At the r2SCAN+U level, monoclinic MgNi$_4$O$_5$(O$_2$)$_2$ (P2/c) shows a ⟨V$_{Bader}$⟩(Mg) of 5.1 Å^3, a ⟨V$_{Bader}$⟩(Ni) of 10.0 Å^3 and a ⟨V$_{Bader}$⟩(O) of 13.7 Å^3.
According to r²SCAN, Sc12Co6Sn (Im-3) has a ⟨V$_{Bader}$⟩(Sc) of 13.7 Å^3, a ⟨V$_{Bader}$⟩(Co) of 24.0 Å^3 and a ⟨V$_{Bader}$⟩(Sn) of 42.1 Å^3.
At the r²SCAN level, monoclinic Sr$_2$AmNbO$_6$ (P2$_1$/c) shows a ⟨V$_{Bader}$⟩(Sr) of 16.7 Å^3, a ⟨V$_{Bader}$⟩(Am) of 17.3 Å^3, a ⟨V$_{Bader}$⟩(Nb) of 9.0 Å^3 and a ⟨V$_{Bader}$⟩(O) of 14.4 Å^3.
At the r2SCAN+rVV10 level, rhombohedral Na$_3$La$_3$PaS$_8$ (R-3m) shows a ⟨V$_{Bader}$⟩(Na) of 9.6 Å^3, a ⟨V$_{Bader}$⟩(La) of 21.4 Å^3, a ⟨V$_{Bader}$⟩(Pa) of 20.1 Å^3 and a ⟨V$_{Bader}$⟩(S) of 35.1 Å^3.
According to r²SCAN, cubic Fr$_3$RhF$_6$ (Fm-3m) has a ⟨V$_{Bader}$⟩(Fr) of 39.4 Å^3, a ⟨V$_{Bader}$⟩(Rh) of 11.8 Å^3 and a ⟨V$_{Bader}$⟩(F) of 15.9 Å^3.
According to r²SCAN, rhombohedral ScAg$_2$Ga$_2$ (R-3m) has a ⟨V$_{Bader}$⟩(Sc) of 12.0 Å^3, a ⟨V$_{Bader}$⟩(Ag) of 19.8 Å^3 and a ⟨V$_{Bader}$⟩(Ga) of 18.6 Å^3.
According to r2SCAN+rVV10, Ca3Ga2Bi4 (C2/c) has a ⟨V$_{Bader}$⟩(Ca) of 16.2 Å^3, a ⟨V$_{Bader}$⟩(Ga) of 21.3 Å^3 and a ⟨V$_{Bader}$⟩(Bi) of 47.1 Å^3.
At the r2SCAN+rVV10 level, monoclinic C$_{20}$H$_{12}$N$_4$S$_2$Se$_2$ (P2$_1$/c) shows a ⟨V$_{Bader}$⟩(C) of 9.4 Å^3, a ⟨V$_{Bader}$⟩(H) of 6.4 Å^3, a ⟨V$_{Bader}$⟩(N) of 16.1 Å^3, a ⟨V$_{Bader}$⟩(Se) of 27.5 Å^3 and a ⟨V$_{Bader}$⟩(S) of 25.8 Å^3.
At the r²SCAN level, rhombohedral Ta$_5$Nb$_2$Ni$_6$ (R-3m) shows a ⟨V$_{Bader}$⟩(Ta) of 15.4 Å^3, a ⟨V$_{Bader}$⟩(Nb) of 15.0 Å^3 and a ⟨V$_{Bader}$⟩(Ni) of 13.1 Å^3.
At the r²SCAN level, orthorhombic Hf$_2$Co$_2$Ga (Immm) shows a ⟨V$_{Bader}$⟩(Hf) of 14.5 Å^3, a ⟨V$_{Bader}$⟩(Co) of 16.2 Å^3 and a ⟨V$_{Bader}$⟩(Ga) of 16.3 Å^3.
According to r²SCAN, Y2Ta4Zn3C3 (C2/c) has a ⟨V$_{Bader}$⟩(Y) of 14.8 Å^3, a ⟨V$_{Bader}$⟩(Ta) of 14.9 Å^3, a ⟨V$_{Bader}$⟩(Zn) of 19.9 Å^3 and a ⟨V$_{Bader}$⟩(C) of 12.6 Å^3.
According to r2SCAN+rVV10, C19H15ClN2O (P-1) has a ⟨V$_{Bader}$⟩(C) of 10.6 Å^3, a ⟨V$_{Bader}$⟩(H) of 5.9 Å^3, a ⟨V$_{Bader}$⟩(O) of 16.2 Å^3, a ⟨V$_{Bader}$⟩(N) of 15.5 Å^3 and a ⟨V$_{Bader}$⟩(Cl) of 30.5 Å^3.
According to r²SCAN, rhombohedral YAu$_2$Al (R-3m) has a ⟨V$_{Bader}$⟩(Y) of 14.9 Å^3, a ⟨V$_{Bader}$⟩(Au) of 28.2 Å^3 and a ⟨V$_{Bader}$⟩(Al) of 9.7 Å^3.
At the r2SCAN+U+rVV10 level, triclinic Na$_2$Ni(C$_5$O$_5$)$_2$·6H$_2$O (P-1) shows a ⟨V$_{Bader}$⟩(Na) of 8.6 Å^3, a ⟨V$_{Bader}$⟩(Ni) of 9.0 Å^3, a ⟨V$_{Bader}$⟩(H) of 1.8 Å^3, a ⟨V$_{Bader}$⟩(C) of 7.3 Å^3 and a ⟨V$_{Bader}$⟩(O) of 17.5 Å^3.
According to r²SCAN, BaPbSn (P3m1) has a ⟨V$_{Bader}$⟩(Ba) of 30.8 Å^3, a ⟨V$_{Bader}$⟩(Pb) of 40.3 Å^3 and a ⟨V$_{Bader}$⟩(Sn) of 40.1 Å^3.
According to r2SCAN+U, orthorhombic HoFeO$_3$ (Pnma) has a ⟨V$_{Bader}$⟩(Ho) of 12.6 Å^3, a ⟨V$_{Bader}$⟩(Fe) of 7.3 Å^3 and a ⟨V$_{Bader}$⟩(O) of 12.0 Å^3.
According to r2SCAN+U, ferberite (FeWO4) (P2/c) has a ⟨V$_{Bader}$⟩(Fe) of 9.4 Å^3, a ⟨V$_{Bader}$⟩(W) of 8.8 Å^3 and a ⟨V$_{Bader}$⟩(O) of 12.4 Å^3.
According to r2SCAN+rVV10, cubic YPtBi (F-43m) has a ⟨V$_{Bader}$⟩(Y) of 15.9 Å^3, a ⟨V$_{Bader}$⟩(Pt) of 28.0 Å^3 and a ⟨V$_{Bader}$⟩(Bi) of 30.5 Å^3.
At the r²SCAN level, monoclinic Sc$_2$SiC (C2/c) shows a ⟨V$_{Bader}$⟩(Sc) of 10.8 Å^3, a ⟨V$_{Bader}$⟩(Si) of 27.4 Å^3 and a ⟨V$_{Bader}$⟩(C) of 17.5 Å^3.
At the r2SCAN+rVV10 level, CsAu2PSe4 (I222) shows a ⟨V$_{Bader}$⟩(Cs) of 37.3 Å^3, a ⟨V$_{Bader}$⟩(Au) of 29.3 Å^3, a ⟨V$_{Bader}$⟩(P) of 15.1 Å^3 and a ⟨V$_{Bader}$⟩(Se) of 31.3 Å^3.
At the r²SCAN level, cubic Nb$_6$WSn (Pm-3) shows a ⟨V$_{Bader}$⟩(Nb) of 16.7 Å^3, a ⟨V$_{Bader}$⟩(W) of 22.2 Å^3 and a ⟨V$_{Bader}$⟩(Sn) of 22.6 Å^3.
At the r²SCAN level, tetragonal La$_2$TiRh$_3$Ge$_4$ (P-4m2) shows a ⟨V$_{Bader}$⟩(La) of 21.2 Å^3, a ⟨V$_{Bader}$⟩(Ti) of 12.0 Å^3, a ⟨V$_{Bader}$⟩(Rh) of 21.0 Å^3 and a ⟨V$_{Bader}$⟩(Ge) of 18.6 Å^3.
At the r²SCAN level, tetragonal Ti$_3$Ru$_2$ (P4/mmm) shows a ⟨V$_{Bader}$⟩(Ti) of 11.4 Å^3 and a ⟨V$_{Bader}$⟩(Ru) of 20.2 Å^3.
At the r²SCAN level, trigonal CaMg$_5$P$_4$ (P-3m1) shows a ⟨V$_{Bader}$⟩(Ca) of 13.9 Å^3, a ⟨V$_{Bader}$⟩(Mg) of 6.4 Å^3 and a ⟨V$_{Bader}$⟩(P) of 39.8 Å^3.
At the r2SCAN+U level, triclinic FeSc$_2$TiO$_6$ (P1) shows a ⟨V$_{Bader}$⟩(Fe) of 9.8 Å^3, a ⟨V$_{Bader}$⟩(Sc) of 8.5 Å^3, a ⟨V$_{Bader}$⟩(Ti) of 6.9 Å^3 and a ⟨V$_{Bader}$⟩(O) of 12.9 Å^3.
At the r2SCAN+rVV10 level, RbMgHgBr5 (C2/c) shows a ⟨V$_{Bader}$⟩(Rb) of 28.7 Å^3, a ⟨V$_{Bader}$⟩(Mg) of 6.1 Å^3, a ⟨V$_{Bader}$⟩(Hg) of 26.4 Å^3 and a ⟨V$_{Bader}$⟩(Br) of 39.2 Å^3.
At the r2SCAN+U level, monoclinic Rb$_2$SrPuO$_4$ (P2/m) shows a ⟨V$_{Bader}$⟩(Rb) of 24.6 Å^3, a ⟨V$_{Bader}$⟩(Sr) of 17.0 Å^3, a ⟨V$_{Bader}$⟩(Pu) of 17.0 Å^3 and a ⟨V$_{Bader}$⟩(O) of 16.3 Å^3.
According to r²SCAN, monoclinic Ti$_2$V$_2$Mo (C2/m) has a ⟨V$_{Bader}$⟩(Ti) of 12.4 Å^3, a ⟨V$_{Bader}$⟩(V) of 15.1 Å^3 and a ⟨V$_{Bader}$⟩(Mo) of 21.4 Å^3.
According to r2SCAN+rVV10, orthorhombic Rb$_2$TaI$_2$Br$_4$ (Fmmm) has a ⟨V$_{Bader}$⟩(Rb) of 29.6 Å^3, a ⟨V$_{Bader}$⟩(Ta) of 14.1 Å^3, a ⟨V$_{Bader}$⟩(I) of 46.2 Å^3 and a ⟨V$_{Bader}$⟩(Br) of 37.8 Å^3.
According to r²SCAN, Ir4PdGa5 (P4/mmm) has a ⟨V$_{Bader}$⟩(Ir) of 18.0 Å^3, a ⟨V$_{Bader}$⟩(Pd) of 16.7 Å^3 and a ⟨V$_{Bader}$⟩(Ga) of 10.3 Å^3.
According to r²SCAN, rhombohedral Rb$_3$Zn$_2$F$_9$ (R-3c) has a ⟨V$_{Bader}$⟩(Rb) of 24.1 Å^3, a ⟨V$_{Bader}$⟩(Zn) of 7.6 Å^3 and a ⟨V$_{Bader}$⟩(F) of 14.8 Å^3.
At the r²SCAN level, rhombohedral BiAlO$_3$ (R3c) shows a ⟨V$_{Bader}$⟩(Bi) of 16.5 Å^3, a ⟨V$_{Bader}$⟩(Al) of 3.2 Å^3 and a ⟨V$_{Bader}$⟩(O) of 12.0 Å^3.